We ran GGA-PBEsol on Na2RaCdSb2 in Pmc21 and found that its conventional cell volume (12 atoms) is 378.7 Å³.
We ran MACE-MPA-0 (machine-learned potential) on Y2Sc2GaN5 in R3m and found that its conventional cell volume (hexagonal axes) is 372.2 Å³ and its number of formula units Z is 3.
When monoclinic Zn₂Pb₄SeTe₅ in Pm is calculated with GGA-PBE, the cell volume is 414.9 Å³ and the number of atoms in the cell is 12.
When cubic carbon dioxide in Pa3̄ is calculated with DFT-LDA, the unit cell volume is 146.7 Å³ and the number of atoms in the cell is 12.
When tetragonal ordered SnSb₀.₅As₀.₅ in P4/mmm is calculated with GGA-PBE, the unit-cell volume is 108.4 Å³ and the number of atoms in the cell is 4.
When AuBe5-type ZrNi5 in F-43m is calculated with GGA-PBEsol, the volume of the unit cell is 288.5 Å³ and the number of atoms in the cell is 24.
When hexagonal NaKCs₄Sb₂ in P6̄m2 is calculated with r2SCAN+rVV10, the unit cell volume is 375.5 Å³ and the number of formula units Z is 1.
We ran MACE-MPA-0 (machine-learned potential) on orthorhombic CuAu₅Ag in Imm2 and found that its volume of the conventional unit cell (14 atoms) is 242.3 Å³.
We ran r²SCAN on cubic TiMn₂Ge in Fm3̄m and found that its unit cell volume is 224.2 Å³, its number of atoms in the cell is 16 and its volume per atom is 14.01 Å³.
When YbPd2 in Fd-3m is calculated with SevenNet-l3i5 (machine-learned potential), the unit cell volume is 451.1 Å³, the number of atoms in the cell is 24 and the volume per atom is 18.79 Å³.
We ran GGA-PBEsol on rhombohedral Sn₂Ni₃P₂ in R3̄m and found that its volume of the unit cell (hexagonal axes) is 317.9 Å³ and its number of formula units Z is 3.
When orthorhombic NbBiSe₄ in Cmmm is calculated with PET-MAD-S 1.6 (machine-learned potential), the volume of the unit cell (12 atoms) is 337.9 Å³ and the volume per atom is 28.16 Å³.
We ran MACE-MPA-0 (machine-learned potential) on TiTaSi4 in Amm2 and found that its volume of the unit cell (12 atoms) is 173.6 Å³.
We ran GGA-PBEsol on cubic gold in Im3̄m and found that its unit cell volume is 34.64 Å³ and its number of atoms in the cell is 2.
When tetragonal CuRh₃Fe₂ in P4/mmm is calculated with r²SCAN, the volume of the conventional unit cell is 79.08 Å³ and the number of formula units Z is 1.
When orthorhombic Ir₂W in Cmcm is calculated with r²SCAN, the volume of the unit cell is 175.6 Å³ and the number of atoms in the cell is 12.
We ran r²SCAN on tetragonal Ba₄H₄At₃I in I4mm and found that its conventional cell volume (Z = 2) is 734.2 Å³.
When hexagonal AlPtU in P6̄2m is calculated with r²SCAN, the cell volume (9 atoms) is 179.1 Å³ and the volume per atom is 19.90 Å³.
When AlTa₃C₂ MAX phase is calculated with GGA-PBE, the conventional cell volume (Z = 2) is 160.6 Å³.
When δ-BiBO is calculated with r²SCAN, the volume of the conventional unit cell is 353.2 Å³, the number of atoms in the cell is 40 and the volume per atom is 8.830 Å³.
We ran GGA-PBEsol on rhombohedral Ga₃InO₆ in R3 and found that its unit cell volume (hexagonal axes) is 311.9 Å³ and its number of formula units Z is 3.
We ran rSCAN on ZnSnPAs in R3m and found that its cell volume V (hexagonal axes) is 287.6 Å³ and its number of atoms in the cell is 12.
When tetragonal niobium phosphide in I4₁md is calculated with GGA-PBEsol, the volume of the conventional unit cell is 124.3 Å³ and the number of formula units Z is 4.
When triclinic HgAg₂GeSe₂Te₂ in P1 is calculated with GGA-PBEsol, the unit cell volume is 447.5 Å³ and the number of atoms in the cell is 16.
We ran HSE12 on monoclinic CdZnBa₃Sb₄ in Cm and found that its conventional cell volume is 619.4 Å³ and its number of formula units Z is 2.
When BaCdSbF in P4/nmm is calculated with PET-OMat-S (machine-learned potential), the volume of the conventional unit cell (8 atoms) is 214.2 Å³.
When monoclinic Sc₂LiCl₆ in C2/c is calculated with r²SCAN, the conventional cell volume (36 atoms) is 865.1 Å³ and the volume per atom is 24.03 Å³.
When tetragonal Th₃GeO₄ in P4/mmm is calculated with GGA-PBEsol, the cell volume V (Z = 1) is 137.0 Å³ and the volume per atom is 17.12 Å³.
When tetragonal LaKTe₄ in P4/nbm is calculated with GGA-PBEsol, the unit-cell volume is 419.2 Å³, the number of formula units Z is 2 and the volume per atom is 34.93 Å³.
When Ag4Zn in P213 is calculated with r²SCAN, the unit cell volume is 336.2 Å³ and the number of atoms in the cell is 20.
We ran HSE06+D3 on LuSeCl in Pmmn and found that its unit cell volume (Z = 2) is 168.2 Å³ and its volume per atom is 28.03 Å³.
When trigonal NpNaRbCl₆ in P3̄1c is calculated with r2SCAN+rVV10, the conventional cell volume (18 atoms) is 586.8 Å³.